Calculated properties

When GaBPAs (No. 156) is calculated with DFT-r2SCAN, the volume of the conventional unit cell is 67.54 Å³ and the number of formula units Z is 1. We ran DFT-r2SCAN on V2Cr2C3 (Cmcm) and found that its cell volume is 262.6 Å³ and its number of formula units Z is 4. We ran PET-MAD-S 1.6 (machine-learned potential) on ScNaCs2F6 (No. 123) and found that its unit cell volume (Z = 1) is 173.8 Å³. We ran DFT-r2SCAN on Pt3Te2 (No. 155) and found that its unit cell volume (hexagonal axes, 15 atoms) is 319.2 Å³. We ran r2SCAN+U on Y11GeW12O48 (No. 1) and found that its cell volume is 932.4 Å³ and its number of atoms in the cell is 72. We ran r2SCAN+D3(BJ)-ATM on As2Sn2O7 (Fd-3m) and found that its unit cell volume is 1069 Å³ and its number of formula units Z is 8. When BiTeS (C2/m) is calculated with DFT-PBEsol, the cell volume V is 361.7 Å³ and the number of formula units Z is 4. We ran optB88-vdW on Ga4Mn (No. 229) and found that its unit cell volume is 176.3 Å³, its number of formula units Z is 2 and its volume per atom is 17.63 Å³. We ran OFR2 on SrMg2PtIn (I4mm) and found that its cell volume V (Z = 2) is 241.4 Å³ and its volume per atom is 24.14 Å³. We ran PET-OMat-S (machine-learned potential) on CsCl-type CsI (Pm-3m) and found that its cell volume (Z = 1) is 102.2 Å³. When Pd10TaHf (No. 12) is calculated with TM, the volume of the conventional unit cell (Z = 2) is 363.7 Å³. We ran MACE-MPA-0 (machine-learned potential) on MnRbCsF6 (No. 216) and found that its unit cell volume (36 atoms) is 710.0 Å³ and its volume per atom is 19.72 Å³. When CrRb3H6 (No. 225) is calculated with N12, the volume of the conventional unit cell (40 atoms) is 676.7 Å³ and the volume per atom is 16.92 Å³. When Zn3Sn2CaO6 (No. 99) is calculated with r2SCAN+D3(BJ), the cell volume V (12 atoms) is 187.3 Å³. When CrVB (No. 46) is calculated with DFT (LDA), the unit cell volume (12 atoms) is 113.9 Å³ and the volume per atom is 9.495 Å³. When RuAlBiTe5 (No. 62) is calculated with r2SCAN+rVV10, the cell volume (Z = 4) is 937.9 Å³.